Simulation summary

According to r2SCAN+SOC, holes in Ba3Al2P4 (Pnma) has a peak τ-scaled power factor σS²/τ at 300 K of 6.8 ×10¹⁰ W/(m K² s), a peak τ-scaled power factor σS²/τ at 600 K of 13 ×10¹⁰ W/(m K² s) and a peak τ-scaled power factor σS²/τ at 900 K of 17 ×10¹⁰ W/(m K² s).
According to r2SCAN+U, the cobalt scandium oxide CoSc2O4 (Fd-3m, No. 227) (at a temperature of 600 K) has a 50% thermal conductivity accumulation frequency at 100 nm grain size of 97 cm⁻¹ and a 90% thermal conductivity accumulation frequency at 100 nm grain size of 252 cm⁻¹.